First-principles data

Compound; Symmetry; Theory; Result
Zr6GeTe2; P-62m; DFT-r2SCAN; "unit cell volume 195.8 Å³; number of atoms in the cell 9"
AgTi; P-6m2; DFT-r2SCAN; conventional cell volume (Z = 3) 103.7 Å³